First-principles data

| compound | symmetry | theory | result |
|---|---|---|---|
| In3 Ni2 | P-3m1, no. 164 | PBEsol | conventional cell volume 86.21 Å³; number of atoms in the cell 5; volume per atom 17.24 Å³ |
| gamma-molybdenum monocarbide | P-6m2, no. 187 | revPBE | conventional cell volume (Z = 1) 21.01 Å³ |
| Sc2NbGa3 | Cmmm | r²SCAN | conventional cell volume 210.8 Å³; number of formula units Z 2; volume per atom 17.57 Å³ |
| Mg4SnSiO8 | F-43m | PBE+D3(BJ) | conventional cell volume (56 atoms) 587.4 Å³ |
| Al1 K1 O4 Si1 | I-4, no. 82 | PET-MAD-S 1.6 (machine-learned potential) | conventional cell volume (14 atoms) 214.2 Å³; volume per atom 15.30 Å³ |
| C1 Ge6 Sn1 | P3m1, no. 156 | PBE | conventional cell volume 181.1 Å³; number of atoms in the cell 8 |
| As7 Ga3 In4 | R3m, no. 160 | r²SCAN | conventional cell volume (hexagonal axes, 42 atoms) 1093 Å³; volume per atom 26.02 Å³ |
| K1 Nb2 O6 Sr1 | P4/mmm, no. 123 | PBE | conventional cell volume 132.1 Å³; number of atoms in the cell 10 |
| Hg3CdAu8O16 | P-4 | r2SCAN+rVV10 | conventional cell volume 360.4 Å³; number of atoms in the cell 28 |
| Li6YLuBi4 | C2/m | PET-OMAD-S (machine-learned potential) | conventional cell volume 525.3 Å³; number of atoms in the cell 24; volume per atom 21.89 Å³ |
| B1 H5 Na2 | I-42d, no. 122 | r²SCAN | conventional cell volume (32 atoms) 351.4 Å³ |
| BeInAlSe4 | I-4 | PET-OMat-S (machine-learned potential) | conventional cell volume 344.5 Å³; number of formula units Z 2 |
| Ca1 O5 Sn2 | Cmcm, no. 63 | rigid-ion Morse (force field) | conventional cell volume (Z = 4) 455.3 Å³ |
| Al2 Co1 Cu1 Ni1 | P3m1, no. 156 | r²SCAN | conventional cell volume 64.77 Å³; number of formula units Z 1; volume per atom 12.95 Å³ |
| Al2 Sc1 Zn10 | Immm, no. 71 | r2SCAN+rVV10 | conventional cell volume (26 atoms) 385.3 Å³; volume per atom 14.82 Å³ |
| Cd1 In1 P1 Se1 | R3m, no. 160 | PBEsol | conventional cell volume (hexagonal axes) 320.0 Å³; number of formula units Z 3; volume per atom 26.67 Å³ |